DFT results

* LuCu5S4 [C2/c]: hybrid DFT (HSE06) computed band gap 2.37 eV